Crystal; Space group; Theory; Remark; Result
orthorhombic antimony(III) selenide; Fdd2; r2SCAN+rVV10; has imaginary modes; "most imaginary phonon frequency -63 cm⁻¹; phonon cutoff frequency 211 cm⁻¹; highest LO phonon frequency at Γ 209 cm⁻¹"
orthorhombic Ca2AgCoF8; Cmmm; r2SCAN+U; has imaginary modes; most imaginary phonon frequency -28 cm⁻¹
Sr3CuTa2O9; C2/m; r2SCAN meta-GGA; has imaginary modes; "most imaginary phonon frequency -127 cm⁻¹; phonon cutoff frequency 879 cm⁻¹; highest LO phonon frequency at Γ 874 cm⁻¹"
tetragonal Cs2MnCl4F2; I4/mmm; r2SCAN+U+rVV10; has imaginary modes; "most imaginary phonon frequency -17 cm⁻¹; phonon cutoff frequency 637 cm⁻¹; highest LO phonon frequency at Γ 637 cm⁻¹"